Simulation summary

With r2SCAN+rVV10, we obtain for SrSe2 (C2/c) a bulk modulus divided by modulus of rigidity of 2.17, a longitudinal sound velocity vL of 3.71 km s⁻¹, a shear wave velocity of 1.98 km s⁻¹, an average acoustic velocity of 2.22 km s⁻¹, a θD of 215 K and a lower limit of lattice thermal conductivity of 0.45 W/(m K).
With r²SCAN, we obtain for RhPdSi (F-43m) (remark: metallic, and in good metals electrons carry most of the heat) a bulk modulus divided by modulus of rigidity of 3.01, a longitudinal sound velocity vL of 5.74 km s⁻¹, a shear wave velocity of 2.75 km s⁻¹, an average acoustic velocity of 3.10 km s⁻¹, a θD of 376 K and a lower limit of lattice thermal conductivity of 1.0 W/(m K).